Computed values

Q: What does DFT (PBEsol) give for CoAgTe4 (space group P2/m, No. 10) (0.5 GPa)?
A: The lowest optical phonon at the zone centre (negative if imaginary) is 64.79 cm⁻¹.

Task: estimate the SevenNet-0 (machine-learned potential) result for ScInAu2O6 (space group P2/m, No. 10).
Answer: lowest optical phonon at the zone centre (negative if imaginary) 61.83 cm⁻¹

Task: estimate the DFT (PBEsol) result for GaPbIO6 (space group P312).
Answer: lowest optical phonon at the zone centre (negative if imaginary) 80.33 cm⁻¹

Task: estimate the PET-OMat-S (machine-learned potential) result for V5Cr3 (space group P4/mmm, No. 123).
Answer: lowest optical phonon at the zone centre (negative if imaginary) 38.61 cm⁻¹

Task: estimate the DFT (r2SCAN) result for inverse spinel dicadmium stannate (space group Imma, No. 74).
Answer: lowest optical phonon at the zone centre (negative if imaginary) 61.04 cm⁻¹, mean lattice thermal conductivity at 300 K 9.096 W/(m K) and mean lattice thermal conductivity at 300 K with a single isotope of each element 9.242 W/(m K)

Task: estimate the r2SCAN+D3(BJ) result for Sn4TeS7 (space group P3m1) (+3% biaxial strain in the (0001) plane, other dimensions held).
Answer: lowest optical phonon at the zone centre (negative if imaginary) 68.23 cm⁻¹

Task: estimate the DFT (r2SCAN) result for Pt2Pd3 (space group I4/mmm, No. 139) (+1.5% (110) biaxial strain, out-of-plane dimension fixed).
Answer: lowest optical phonon at the zone centre (negative if imaginary) 55.91 cm⁻¹

Task: estimate the SevenNet-0 (machine-learned potential) result for fluorite-type PtGa2.
Answer: lowest optical phonon at the zone centre (negative if imaginary) 130.9 cm⁻¹

Task: estimate the rVV10 result for hafnium trisulphide (HfS3) (space group P21/m, No. 11) (+2% [100] uniaxial strain).
Answer: lowest optical phonon at the zone centre (negative if imaginary) 64.34 cm⁻¹

Q: What does DFT (r2SCAN) give for Ta6VCrMn8 (space group I4/mmm)?
A: The lowest optical phonon at the zone centre (negative if imaginary) is 68.66 cm⁻¹.

Q: What does r2SCAN+D3(BJ) give for CsRbSrTe2O8 (space group R3m)?
A: The lowest optical phonon at the zone centre (negative if imaginary) is -66.33 cm⁻¹, the mean electronic relative permittivity is 2.911, the long-wavelength refractive index (mean over directions) is 1.706 and the birefringence (extraordinary less ordinary index) is -0.016.

Task: estimate the DFT (PBEsol) result for rubidium bisulfide (RbHS) (space group Cmcm, No. 63) (+2% (001) biaxial strain, out-of-plane dimension fixed).
Answer: lowest optical phonon at the zone centre (negative if imaginary) 44.03 cm⁻¹, mean electronic relative permittivity 2.920 and long-wavelength refractive index (mean over directions) 1.709

Task: estimate the DFT (r2SCAN) result for CdHgZn2S4 (space group I-4).
Answer: lowest optical phonon at the zone centre (negative if imaginary) 47.54 cm⁻¹

Q: What does hybrid DFT (HSE06) give for ordered In0.25Al0.75P0.5Sb0.5 (space group Cm, No. 8) (+1% (001) biaxial strain)?
A: The lowest optical phonon at the zone centre (negative if imaginary) is 58.02 cm⁻¹.

Q: What does DFT (r2SCAN) give for La3CoSb (space group Pm-3m, No. 221)?
A: The lowest optical phonon at the zone centre (negative if imaginary) is 56.33 cm⁻¹.

Task: estimate the DFT (r2SCAN) result for Co3AlNi2 (space group P3m1).
Answer: lowest optical phonon at the zone centre (negative if imaginary) 78.01 cm⁻¹

Q: What does DFT (r2SCAN) give for Ni3Sn4 (space group C2/m, No. 12) (20 GPa)?
A: The lowest optical phonon at the zone centre (negative if imaginary) is 114.2 cm⁻¹.

Q: What does PET-OMat-S (machine-learned potential) give for Ag2Rh3Zn (space group P4/mmm, No. 123)?
A: The lowest optical phonon at the zone centre (negative if imaginary) is 67.66 cm⁻¹.

Q: What does hybrid DFT (HSE06) give for ordered Ga0.2In0.8N (space group I-4m2, No. 119) (lattice fixed to that of ScIn4N5)?
A: The lowest optical phonon at the zone centre (negative if imaginary) is 85.52 cm⁻¹.

Q: What does DFT (PBEsol) give for Cs2KPdCl5F (space group Cm, No. 8)?
A: The lowest optical phonon at the zone centre (negative if imaginary) is 37.57 cm⁻¹.

Task: estimate the hybrid DFT (HSE06) result for Pt5AlSn (space group P4/mmm).
Answer: lowest optical phonon at the zone centre (negative if imaginary) 69.08 cm⁻¹

Q: What does DFT (PBEsol) give for zircon scandium orthovanadate?
A: The lowest optical phonon at the zone centre (negative if imaginary) is 100.0 cm⁻¹.

Q: What does rigid-ion Morse (force field) give for gamma-dinickel orthosilicate (+1.6% (110) biaxial strain, out-of-plane dimension fixed)?
A: The lowest optical phonon at the zone centre (negative if imaginary) is 141.4 cm⁻¹.

Task: estimate the GFN1-xTB (tight binding) result for In4P3N (space group Cm, No. 8).
Answer: lowest optical phonon at the zone centre (negative if imaginary) 38.93 cm⁻¹

Q: What does DFT (r2SCAN) give for CdZn2In2O6 (space group R3m, No. 160)?
A: The lowest optical phonon at the zone centre (negative if imaginary) is 42.24 cm⁻¹.

Task: estimate the SevenNet-l3i5 (machine-learned potential) result for BaCaCuO3 (space group C2/m, No. 12).
Answer: lowest optical phonon at the zone centre (negative if imaginary) 77.27 cm⁻¹

Q: What does PET-OMat-S (machine-learned potential) give for Ga2Al3PBi4 (space group R3m, No. 160)?
A: The lowest optical phonon at the zone centre (negative if imaginary) is 25.87 cm⁻¹.

Q: What does DFT (PBEsol) give for BaGeS2 (space group Pm, No. 6)?
A: The lowest optical phonon at the zone centre (negative if imaginary) is 85.76 cm⁻¹.

Q: What does DFT (PBEsol) give for GeSi6C (space group R3m, No. 160) (10 GPa)?
A: The lowest optical phonon at the zone centre (negative if imaginary) is 66.01 cm⁻¹.

Q: What does DFT (PBEsol) give for YTeO (space group Cmce, No. 64)?
A: The lowest optical phonon at the zone centre (negative if imaginary) is 42.88 cm⁻¹.

Q: What does DFT (r2SCAN) give for InGa2Sb3 (space group I-4m2)?
A: The lowest optical phonon at the zone centre (negative if imaginary) is 51.10 cm⁻¹, the mean lattice thermal conductivity at 300 K is 14.62 W/(m K), the lattice thermal conductivity across the c axis at 300 K is 15.99 W/(m K) and the mean lattice thermal conductivity at 300 K with a single isotope of each element is 14.81 W/(m K).

Task: estimate the hybrid DFT (HSE06) result for AlB3PAs3 (space group Pm, No. 6).
Answer: lowest optical phonon at the zone centre (negative if imaginary) 64.91 cm⁻¹